Within MS1, thortveitite-type In₂Ge₂O₇ (space group C2/m) is found to have a cell volume of 288.8 Å³, a number of formula units Z of 2 and a volume per atom of 13.13 Å³.

monoclinic Sr₂H₄SeS₃ (space group Cm) was studied in LDA, where its cell volume (20 atoms) equals 406.6 Å³.